{"formula": "Fe9(PO4)8", "sg": "P-1", "xc": "r2SCAN+U", "mean net atomic charge of Fe from Bader analysis [e]": 1.84, "mean net atomic charge of P from Bader analysis [e]": 3.88, "mean net atomic charge of O from Bader analysis [e]": -1.49}
{"formula": "Zn2Sn3O8", "sg": "P63mc", "xc": "r2SCAN", "vibrational Helmholtz free energy at 50 K [meV/atom]": 66, "vibrational Helmholtz free energy at 100 K [meV/atom]": 64, "vibrational Helmholtz free energy at 200 K [meV/atom]": 55, "vibrational Helmholtz free energy at 298 K [meV/atom]": 39, "vibrational Helmholtz free energy at 600 K [meV/atom]": -47, "vibrational Helmholtz free energy at 1000 K [meV/atom]": -217}